Simulation summary

crystal  symmetry  method  result
rock-salt indium antimonide  Fm-3m, no. 225  DFT (LDA)  volume of the conventional unit cell 214.4 Å³; number of formula units Z 4
CaPb3Se4  Cmmm, no. 65  DFT (r2SCAN)  unit cell volume (Z = 2) 460.5 Å³
HgIn4Sb4S  R3m, no. 160  optB88-vdW  conventional cell volume (hexagonal axes) 1056 Å³; number of atoms in the cell 30; volume per atom 35.20 Å³
InZr3F15  R-3c  DFT (r2SCAN)  unit cell volume (hexagonal axes) 1418 Å³; number of atoms in the cell 114